Calculated properties

With r²SCAN+rVV10 with HSE06 band edges, we obtain for a substitutional F impurity at the S site (F_S) in GeS2 (P4_2/nmc) a zero-phonon line (ZPL) for hole capture at q = -1 of 1.35 eV, a Franck–Condon relaxation energy on hole trapping by the -1 charge state of 0.54 eV, an average phonon energy ⟨ħω⟩ for hole trapping at a defect of charge -1 of 25 meV, a lower limit of the Huang-Rhys parameter for hole capture at q = -1 of 21.6, a classical barrier ΔE_b for non-radiative hole capture in the -1 charge state of 0.31 eV and an emission peak energy for radiative hole capture in charge state -1 of 0.82 eV.
Calculations on Mg3Ga2 (P4/mbm) with DFT-r2SCAN yield a shear modulus of elasticity of 23.7 GPa, an elastic modulus of 61.8 GPa, a Poisson's coefficient ν of 0.30, a density of 3.56 g/cm^3, a bulk modulus B of 50.9 GPa and a universal elastic anisotropy index of 1.3.
With DFT-HSE06, we obtain for GeSiO4 (Cmmm) an atomic volume of 8.5 A^3/atom.
With r²SCAN+U shifted to the HSE06 gap, we obtain for NiIrF6 (P-31c) a calculated offset of the absorption onset above the band gap of 0.06 eV, a photon energy hν at the 10 per micron onset of direct absorption of 3.94 eV, an α_direct at λ = 589 nm of 1.3 per μm and a photovoltaic efficiency limit of a 0.5 μm film from direct optical transitions of 9.6 %.